HSE06 predicts that Pt8Co (I4/mmm) (remark: doubtful) has a cell volume of 269.1 Å³, a number of formula units Z of 2 and a volume per atom of 14.95 Å³.

PBEsol predicts that Zn2IrMg2 (C2/c) has a cell volume V (Z = 4) of 307.6 Å³.